Computed values

| crystal | space group | method | result |
|---|---|---|---|
| cubic CeIr2Zn20 | Fd-3m, cubic | DFT (r2SCAN) | unit cell volume (184 atoms) 2823 Å³ |
| InSb3SeTe5 | Pm | rVV10 | unit cell volume (10 atoms) 327.8 Å³ |
| CsLaS2 | R3m | hybrid DFT (HSE06) | unit cell volume (hexagonal axes, 12 atoms) 394.0 Å³ |
| orthorhombic Ag2Hg2GeO4 | I222, orthorhombic | HSEsol | unit cell volume 270.5 Å³; number of atoms in the cell 18; volume per atom 15.03 Å³ |
| orthorhombic Cd2ZnSeS2 | Cmc21, orthorhombic | Stillinger-Weber (force field) | unit cell volume 578.2 Å³; number of atoms in the cell 24 |
| monoclinic ZrMoS4 | Cm, monoclinic | optB86b-vdW | unit cell volume (Z = 2) 233.7 Å³ |
| Bi4As2Se3 | P-3m1 | r2SCAN+D4 | unit cell volume 260.4 Å³; number of formula units Z 1 |
| rhombohedral Hf5CN4 | R-3m, rhombohedral | DFT-PBE | unit cell volume (hexagonal axes, 30 atoms) 352.9 Å³ |
| trigonal HfPI | P3m1, trigonal | DFT (LDA) | unit cell volume (3 atoms) 75.67 Å³ |
| rhombohedral Na2BiSbO6 | R3, rhombohedral | DFT (r2SCAN) | unit cell volume (hexagonal axes, 30 atoms) 408.9 Å³ |
| ZrNbCu2Si4 | P4mm | DFT-PBEsol | unit cell volume (8 atoms) 115.4 Å³; volume per atom 14.42 Å³ |
| tetragonal Ti8Ru3Cu5 | P4mm, tetragonal | MACE-MPA-0 (machine-learned potential) | unit cell volume 233.2 Å³; number of formula units Z 1 |
| tetragonal CoCu | P4/mmm, tetragonal | DFT-PBEsol | unit cell volume 21.81 Å³; number of formula units Z 1; volume per atom 10.90 Å³ |
| rhombohedral Y5Hf3N8 | R-3m, rhombohedral | DFT (r2SCAN) | unit cell volume (hexagonal axes) 637.0 Å³; number of atoms in the cell 48 |
| hexagonal CrH | P63/mmc, hexagonal | DFT (r2SCAN) | unit cell volume (Z = 2) 31.12 Å³ |
| orthorhombic Ba2LaCu3O7 | Pmmm, orthorhombic | DFT (r2SCAN) | unit cell volume 179.1 Å³; number of formula units Z 1; volume per atom 13.78 Å³ |
| NbCu2 | P6/mmm | hybrid DFT (HSE06) | unit cell volume 41.01 Å³; number of formula units Z 1; volume per atom 13.67 Å³ |
| trigonal KLi2LaBi2 | P-3m1, trigonal | PET-OMAD-S (machine-learned potential) | unit cell volume (Z = 1) 181.3 Å³ |
| trigonal BaY3Si8CN13 | P3, trigonal | r2SCAN0 | unit cell volume (Z = 1) 303.4 Å³; volume per atom 11.67 Å³ |
| triclinic AlAsO4 | P1, triclinic | hybrid DFT (HSE06) | unit cell volume (Z = 4) 383.0 Å³ |
| SrPbHf2O6 | P4/mmm | DFT-PBEsol | unit cell volume 137.9 Å³; number of atoms in the cell 10 |
| monoclinic Rb2AsSnH | P21/m, monoclinic | PET-MAD-S 1.6 (machine-learned potential) | unit cell volume 316.4 Å³; number of atoms in the cell 10 |
| Na3CaYSe4 | P-43m | DFT-PBEsol | unit cell volume (Z = 1) 272.3 Å³ |
| trigonal Sc3O | P-3m1, trigonal | SCAN | unit cell volume (16 atoms) 302.4 Å³ |
| YRh2Ga2 | P4/nmm | DFT (r2SCAN) | unit cell volume 177.4 Å³; number of atoms in the cell 10; volume per atom 17.74 Å³ |
| rhombohedral Pb7S6Te | R-3m, rhombohedral | PET-MAD-S 1.6 (machine-learned potential) | unit cell volume (hexagonal axes, Z = 3) 1171 Å³ |
| tetragonal KNi5AlAs2 | P4/mmm, tetragonal | DFT (r2SCAN) | unit cell volume (9 atoms) 140.4 Å³; volume per atom 15.60 Å³ |
| Ta7Cu6 | R-3m | DFT-PBEsol | unit cell volume (hexagonal axes) 572.4 Å³; number of formula units Z 3; volume per atom 14.68 Å³ |
| ZrRuC | P-62m | BLYP | unit cell volume 120.4 Å³; number of atoms in the cell 9 |
| zircon GdVO4 | - | DFT (LDA) | unit cell volume 315.1 Å³; number of formula units Z 4 |
| tetragonal RuPdSn8 | I-4c2, tetragonal | vdW-DF-cx | unit cell volume (Z = 4) 955.5 Å³; volume per atom 23.89 Å³ |
| triclinic BeNiF6 | P-1, triclinic | r2SCAN+rVV10 | unit cell volume (Z = 2) 192.0 Å³ |